Computed values

| formula | space group | functional | Bader volume averaged over C sites [Å3] | Bader volume averaged over H sites [Å3] | Bader volume averaged over N sites [Å3] |
|---|---|---|---|---|---|
| C₂₆H₂₈N₆ | P1̄ | r²SCAN+rVV10 | 9.8 | 6.7 | 14.3 |